First-principles data

According to DFT-PBEsol, orthorhombic Dy₂IrRu₃Si₄ [C222] (remark: another spin order may be lower) has a magnetic moment of 9.45 μB/formula unit.
According to r2SCAN+D4, ZrBrCl2 [Cmcm] has a magnetic moment of 0.00 μB/formula unit.
At the DFT-PBEsol level, hexagonal La₂NiP₂ [P6₃/mmc] shows a magnetic moment of 0.00 μB/formula unit.
At the DFT (r2SCAN) level, Y3CuGeSe7 [P63] shows a magnetic moment of 0.00 μB/formula unit.
According to DFT (r2SCAN), orthorhombic MgZnS₂ [Pna2₁] has a magnetic moment of 0.00 μB/formula unit.
According to DFT (r2SCAN), Y10NiSi5 [Fmm2] has a magnetic moment of 2.01 μB/formula unit.
According to optB88-vdW, VPtSe2Te2 [Cm] (remark: another spin order may be lower) has a magnetic moment of 0.96 μB/formula unit.
According to PBEsol+SOC, cubic Ni₇Hg [Fm3̄m] (remark: another spin order may be lower) has a magnetic moment of 3.19 μB/formula unit.